Calculated properties

[PBEsol+DMFT] Ta2V (I4/mmm): electronic heat capacity coefficient γ = 12.651 mJ/(mol K²)
[PBEsol+DMFT] VHf3S4Te4 (P3m1), [11-20]–[0001] shear strain: +2.4%: electronic heat capacity coefficient γ = 20.45 mJ/(mol K²)
[PBEsol+DMFT] TiSiTaC3 (Imm2): electronic heat capacity coefficient γ = 3.828 mJ/(mol K²)
[PBEsol+DMFT] Pd4Te (P-421c): electronic heat capacity coefficient γ = 4.530 mJ/(mol K²)
[PBEsol+DMFT] Pt3Ni2Au (P4/mmm), at 2.5 GPa: electronic heat capacity coefficient γ = 38.928 mJ/(mol K²)
[PBEsol+DMFT] TiTaRuAl5 (P4/mmm): electronic heat capacity coefficient γ = 14.368 mJ/(mol K²)
[PBEsol+DMFT] ε-Ti2N (P42/mnm): electronic heat capacity coefficient γ = 4.386 mJ/(mol K²)
[PBEsol+DMFT] IrPdNi2Si2 (P4mm): electronic heat capacity coefficient γ = 5.748 mJ/(mol K²)
[PBEsol+DMFT] Ti2W2C3 (C2/m): electronic heat capacity coefficient γ = 5.579 mJ/(mol K²)
[PBEsol+DMFT] CaCo2BP (I4mm), (100) surface plane, 5.4 Å thick film: electronic heat capacity coefficient γ = 11.815 mJ/(mol K²)
[PBEsol+DMFT] ZrMoS4 (Pmmn), +1.2% uniaxial strain along [100]: electronic heat capacity coefficient γ = 16.332 mJ/(mol K²)
[PBEsol+DMFT] Ni2AgIn4 (R-3m): electronic heat capacity coefficient γ = 8.456 mJ/(mol K²)
[PBEsol+DMFT] Zr6NiGe2 (P-62m): electronic heat capacity coefficient γ = 22.671 mJ/(mol K²)
[PBEsol+DMFT] WMo2TaO8 (P2/m): electronic heat capacity coefficient γ = 22.74 mJ/(mol K²)
[PBEsol+DMFT] HfCo6Ga5 (Cmmm), (010) surface, 6.1 Å film: electronic heat capacity coefficient γ = 70.15 mJ/(mol K²)
[PBEsol+DMFT] TiCoCu (P4/nmm): electronic heat capacity coefficient γ = 14.214 mJ/(mol K²)